Calculated properties

Calculations on Fm-3m LiH (100) with a F-43m YPtSb (100) overlayer with r2SCAN+rVV10 yield a work of separation of 1.06 J m⁻², a shortest film–substrate distance of 1.68 Å and an interfacial dipole shift of 1.55 eV.
Calculations on CuMnHfS4 (011) in No. 74 with r²SCAN yield a surface energy of 0.51 J m⁻².
Calculations on a GdB2 contact to ZnO (000-1) with r2SCAN with HSE06 band edges (remark: this method failed its lab check; 4f levels left out) yield a p-SBH of 2.41 eV.
Calculations on Ti2RuO7 in Cmc21 with r2SCAN+rVV10 yield a magnetic moment per atom of 0.00 μ_B/atom.
With r2SCAN+SOC, we obtain for free holes in 4H-germanium (remark: The undoped crystal's own electrons and holes change the coefficient by 10 μV/K or more up to 10¹⁸ per cm³ at 300 K, up to 10¹⁹ at 600 K and up to 10²⁰ at 900 K, and the second set's often at heavier doping and lower temperature too. Those values, of which some even have their sign reversed, hang on the gap, and on giving electrons and holes the same relaxation time. r2SCAN usually makes a gap too narrow) a Seebeck coefficient at 900 K and a carrier concentration of 1e+18 cm⁻³ of -168 μV/K, a Seebeck coefficient at 900 K and a carrier concentration of 1e+19 cm⁻³ of -32 μV/K and a Seebeck coefficient at 900 K and a carrier concentration of 1e+20 cm⁻³ of 169 μV/K.
Calculations on CmAsS in P21/m with HSE06 yield a calculated band gap of 0.00 eV.
Calculations on Mg4Pd2Ga3 in No. 12 with r²SCAN yield a shear modulus of 38.5 GPa, a Young's modulus E of 98.5 GPa, a Poisson's ratio of 0.28, a D_calc of 5.38 g/cm^3, a K of 71.3 GPa and a universal anisotropy index A^U of 0.82.
With r2SCAN+rVV10, we obtain for Pbam Bi2Al4O9 (100) with a F-43m ZnSe (110) overlayer, coincidence cell 2 a work of separation of 0.650 J m⁻², a shortest film–substrate distance of 1.85 Å and an interfacial dipole shift of 1.95 eV.
Calculations on BaMnBiF in No. 129 with r²SCAN yield a shear modulus of 24 GPa and a Young's modulus E of 61 GPa.
Calculations on SrRh(PO4)2 in No. 12 with r²SCAN yield a magnetic moment per atom of 0.00 μ_B/atom.
Calculations on TaNbC in No. 69 with MS1 yield an atomic volume of 12.8 Å^3/atom.
Calculations on DyTmAg2Se4 in Cmm2 with r²SCAN yield an atomic volume of 24.1 Å^3/atom.
With r²SCAN, we obtain for Ca3La2Au4 in No. 14 a ΔE_f of -0.80 eV atom⁻¹.
Calculations on electron transport in GaSnSbO6 in No. 163 with r2SCAN+SOC yield a largest ratio of power factor to scattering time at room temperature of 1.9 ×10¹⁰ W/(m K² s), a largest ratio of power factor to scattering time at 600 K of 5.3 ×10¹⁰ W/(m K² s) and a largest ratio of power factor to scattering time at 900 K of 9.5 ×10¹⁰ W/(m K² s).
Calculations on PdCu4Ga in P-3m1 with r²SCAN yield a ΔE_f of -0.14 eV atom⁻¹.
With r²SCAN, we obtain for GeNb2O6 in No. 15 an average QTAIM atomic volume of Ge of 17.2 Å³, an average QTAIM atomic volume of Nb of 9.2 Å³ and an average QTAIM atomic volume of O of 13.1 Å³.
Calculations on Sc3TeS in No. 11 with r²SCAN yield a D_calc of 4.61 g/cm^3, a formation energy ΔE_cp relative to the most competing phases of 95 meV/atom, a crystal binding energy relative to isolated atoms of 4.76 eV atom⁻¹ and an electronic density of states at the Fermi level N(E_F) of 0.66 per eV per atom.
Calculations on Ga2TiO5 in No. 63 with r²SCAN yield an electron Fröhlich parameter α_e of 3.34, an e⁻ polaron binding energy of 249 meV, an electron polaron effective mass of 3.6 mₑ, a hole Fröhlich coupling constant of 3.24, a binding energy E_pol of a hole polaron of 241 meV and an average energy of the polar longitudinal-optic modes of 71 meV.
Calculations on the Fm-3m NaF (100)/Pnma Ca3SiO (001) heterojunction with r2SCAN+rVV10 with HSE06 band edges yield an E_v(film) - E_v(substrate) of -7.77 eV and an E_c(film) - E_c(substrate) of 0.509 eV.
Calculations on VPtSe2Te2 in P-3m1 (on the lattice of TaPtSe2Te2) with PBEsol+DMFT yield a long-time d-shell moment in the paramagnet (maximum over sites) of 1.142 μB, an instantaneous d-shell moment (maximum over sites) of 2.171 μB and a quasiparticle mass renormalization of 2.015.
With HSE06, we obtain for substitutional Sn on the Sb site in bytízite (Cu3SbSe3) a (0/−1) level relative to the valence band maximum of 0.03 eV and a (0/−1) level's depth below the conduction band minimum of 1.29 eV.
Calculations on Mg5Sn6 in No. 12 with r²SCAN yield an avg. Im ε_inter for λ from 800 to 2500 nm of 22.
Calculations on Ama2 Sr2GeSe4 (100) with a P4/nmm ZrSiSe (001) overlayer with r2SCAN+rVV10 yield a shortest film–substrate distance of 3.17 Å and an interfacial dipole shift of 0.436 eV.
With r2SCAN+U, we obtain for SrCeI4 in No. 15 a C46 of -0.8 GPa.
With r2SCAN+U, we obtain for TlMnGaF6 in No. 149 a magnetic moment per atom of 0.56 μ_B/atom.
With r²SCAN, we obtain for ordered Sr0.5Ca0.5GaSn in No. 194 a L* value of 77, an a* coordinate in CIELAB color space of 1, a CIELAB yellow-blue coordinate b* of -1 and a chroma in the CIE L*a*b* colour space of 1.
Calculations on Y2CuGa in No. 225 with r2SCAN+SOC yield an atomic volume of 22.0 Å^3/atom.
Calculations on Ti4Fe2Ga5 in No. 10 with r²SCAN yield a nearest-neighbour bond length d(Ti–Fe) of 2.41 Å, a nearest-neighbour bond length d(Fe–Ga) of 2.51 Å and a Ga–Ga nearest-neighbor distance of 2.63 Å.
Calculations on RaBi2O4 in C2/m with r²SCAN yield a band gap E_g neglecting spin-orbit coupling (r2SCAN) of 3.06 eV.
With r²SCAN, we obtain for MgNi2As in Cmcm a Fermi-level DOS projected onto Ni 3d orbitals (per eV per Ni atom) of 0.53, a Fermi-level DOS projected onto As 4s orbitals (per eV per As atom) of 0.034 and a Fermi-level DOS projected onto As 4p orbitals (per eV per As atom) of 0.42.
Calculations on a Rh contact to 6H-SiC (0001) with r²SCAN yield an energy per unit interface area of -0.24 J m⁻².
With r²SCAN, we obtain for Ca2AsI in No. 156 (+2.25% shear strain between [0001] and [1-100]) an energy relative to the unstrained structure of -0.019 meV/atom and a shear stress of -0.008 GPa.